Calculations on NiSnF6 in C2/m with r2SCAN+U yield an energy offset ΔE to the next same-spin valence band of 0.00 eV.

With r2SCAN, we obtain for Ba2RhO5 in Pnma an energy offset ΔE to the next same-spin valence band of 0.00 eV.

Calculations on Cs2WI2Cl4 in I4/mmm with r2SCAN+U+rVV10 yield an energy offset ΔE to the next same-spin valence band of 0.00 eV.

With r2SCAN, we obtain for trigonal YHfIrO6 in P-31c an energy offset ΔE to the next same-spin valence band of 0.31 eV.